DFT results

Task: estimate the DFT-r2SCAN result for La3AcO4Cl4 (Pmm2).
Answer: ΔE_hull 3 meV/atom, atomization energy per atom 6.17 eV/atom, density ρ 5.84 g/cm^3 and ΔE_f with SOC -3.509 eV/atom

Q: What does r²SCAN+rVV10 give for FrNdSe2 (R-3m) (remark: 4f levels left out)?
A: The ΔE_hull is 0.0 meV/atom, the density ρ is 6.23 g/cm^3 and the ΔE_f with SOC is -1.982 eV/atom.

Q: What does r²SCAN+U give for Cs2CoSiO4 (Cmc2_1)?
A: The ΔE_hull is 0.0 meV/atom and the density ρ is 4.66 g/cm^3.

Task: estimate the DFT-r2SCAN result for barium pyroborate (P2_1/c).
Answer: ΔE_hull 11 meV/atom, atomization energy per atom 6.37 eV/atom and density ρ 4.31 g/cm^3

Task: estimate the r²SCAN+rVV10 result for Rb2USe3S (Immm).
Answer: ΔE_hull 50 meV/atom, atomization energy per atom 4.06 eV/atom, density ρ 4.78 g/cm^3 and ΔE_f with SOC -1.390 eV/atom

Q: What does r²SCAN+U give for CaSnVO5 (C2/c)?
A: The ΔE_hull is 52 meV/atom, the density ρ is 4.60 g/cm^3 and the ΔE_f with SOC is -2.529 eV/atom.

Q: What does r²SCAN+rVV10 give for Rb3UPu2Te6 (C2/m)?
A: The ΔE_hull is 1 meV/atom, the atomization energy per atom is 3.97 eV/atom and the density ρ is 6.24 g/cm^3.

Q: What does r²SCAN+U give for La7Mo7O30 (R-3)?
A: The ΔE_hull is 1 meV/atom and the density ρ is 6.09 g/cm^3.